Ag3AsSe4 (P-43m) | SevenNet-0 (machine-learned potential) | volume of the conventional unit cell: 216.5 Å³ | number of atoms in the cell: 8
CaIn2Te3 (Immm) | r2SCAN+rVV10 | volume of the conventional unit cell: 370.2 Å³ | number of formula units Z: 2 | volume per atom: 30.85 Å³
V5Pd (Cmmm) | r2SCAN | cell volume V: 161.2 Å³ | number of atoms in the cell: 12
BaMgAg2Ga (Imm2) | PET-MAD-S 1.6 (machine-learned potential) (remark: doubtful: it relaxed to a cell whose proportions differ from the given one's by over 8%) | volume of the unit cell (10 atoms): 247.4 Å³
In3GaAs3Sb (Pm) | HSE06 | conventional cell volume: 229.5 Å³ | number of formula units Z: 1 | volume per atom: 28.69 Å³
Cs2BaF4 (Cmce) | r2SCAN+rVV10 | volume of the conventional unit cell: 727.7 Å³ | number of atoms in the cell: 28
CdHgS2 (P-4m2) | PET-MAD-S 1.6 (machine-learned potential) | cell volume (4 atoms): 103.1 Å³
Cr2SiB2 (P-4m2) | r2SCAN | volume of the conventional unit cell (Z = 2): 95.60 Å³ | volume per atom: 9.560 Å³
MoCoRh5Pb (Pmmm) | HSEsol | volume of the unit cell: 111.2 Å³ | number of formula units Z: 1
HfZrO2S2 (P21) | r2SCAN+rVV10 | volume of the conventional unit cell: 183.7 Å³ | number of formula units Z: 2
Sr2ZrMnO6 (Fm-3m) | MS-B86bl (remark: not the ground state) | unit cell volume (Z = 4): 506.9 Å³ | volume per atom: 12.67 Å³
Li2Ga2SeS3 (C2) | r2SCAN | unit cell volume: 332.3 Å³ | number of formula units Z: 2
Ti4MoAl3 (Cm) | PET-OMAD-S (machine-learned potential) | conventional cell volume: 252.4 Å³ | number of formula units Z: 2
La2ReO5 (P4/n) | MACE-MPA-0 (machine-learned potential) | conventional cell volume (Z = 4): 478.0 Å³
CsTlC4 (Immm) | r2SCAN+rVV10 | cell volume: 531.4 Å³ | number of formula units Z: 4
Mn6TeSe5 (R32) | PBE | unit cell volume (hexagonal axes, Z = 3): 716.5 Å³